Task: estimate the r²SCAN result for NpO6Te (space group R-3).
Answer: average electron effective mass 1.60 mₑ

Task: estimate the AM05 result for the (10-10) surface of Ti3Cu4Si2 (space group P-62m) (10.5 Å film) (remark: doubtful: it includes the strain energy of another functional's geometry).
Answer: surface energy γ 2.62 J/m2